Computed values

[r2SCAN+rVV10] OsHg2NaO4 [I-4m2, tetragonal]: electron DOS mass mde = 7.9 m_e, electron effective density of states (Nc) at 300 K = 5.6e+20 cm⁻³, ΔE to next CB (same spin) = 0.32 eV, mh* = 17 m_e, effective hole mass for density of states calculations = 11 m_e, effective density of states in the valence band at 300 K = 9.5e+20 cm⁻³
[r2SCAN+rVV10] Pu3ScNa4Se8 [R-3m, rhombohedral]: electron DOS mass mde = 17 m_e, electron effective density of states (Nc) at 300 K = 1.8e+21 cm⁻³, ΔE to next CB (same spin) = 0.00 eV, energy distance to the bottom of the conduction band of opposite spin = 0.59 eV, effective hole mass for density of states calculations = 18 m_e, effective density of states in the valence band at 300 K = 1.9e+21 cm⁻³
[r2SCAN] Cu3OF5 [Pc, monoclinic]: electron DOS mass mde = 5.0 m_e, electron effective density of states (Nc) at 300 K = 2.8e+20 cm⁻³, ΔE to next CB (same spin) = 0.11 eV, mh* = 11 m_e, effective hole mass for density of states calculations = 13 m_e, effective density of states in the valence band at 300 K = 1.2e+21 cm⁻³
[r2SCAN+rVV10] C9H10ClNO [P-1]: electron DOS mass mde = 6.5 m_e, electron effective density of states (Nc) at 300 K = 4.2e+20 cm⁻³, splitting between the lowest and second-lowest conduction bands = 0.31 eV, mh* = 5.5 m_e, effective hole mass for density of states calculations = 6.7 m_e, effective density of states in the valence band at 300 K = 4.3e+20 cm⁻³